Calculated properties

1. monoclinic C4H12ORe [C2/c]: r²SCAN+rVV10 energy above hull 215 meV/atom, cohesive energy 4.02 eV/atom, density 2.82 g/cm³, formation energy with spin-orbit coupling -0.146 eV/atom
2. tetragonal potassium aluminum fluoride (KAlF4) [P4/mmm]: r2SCAN energy above hull 15 meV/atom, cohesive energy 4.96 eV/atom, density 2.92 g/cm³
3. ferroelectric NbLiO3: r2SCAN energy above hull 0.0 meV/atom, cohesive energy 6.10 eV/atom, density 4.64 g/cm³; vs expt.: density 4.64 g/cm³ (trigonal, X-ray density)
4. rhombohedral cesium potassium plutonium oxide (Cs2KPu3O12) [R-3m]: r2SCAN energy above hull 23 meV/atom, cohesive energy 4.95 eV/atom, density 6.13 g/cm³, formation energy with spin-orbit coupling -2.484 eV/atom
5. rhombohedral Ga2EuSb2O7 [R32]: r2SCAN energy above hull 77 meV/atom, cohesive energy 4.73 eV/atom, density 5.38 g/cm³, formation energy with spin-orbit coupling -1.985 eV/atom
6. triclinic C22H14O [P-1]: r²SCAN+rVV10 energy above hull 179 meV/atom, cohesive energy 5.56 eV/atom, density 1.37 g/cm³
7. monoclinic sodium hafnium arsenide (Na5HfAs3) [P21/c]: r2SCAN energy above hull 0.0 meV/atom, cohesive energy 3.01 eV/atom, density 3.94 g/cm³, formation energy with spin-orbit coupling -0.751 eV/atom
8. MgSnN2 [I-42d]: r2SCAN energy above hull 21 meV/atom, cohesive energy 4.12 eV/atom, density 5.09 g/cm³, formation energy with spin-orbit coupling -0.476 eV/atom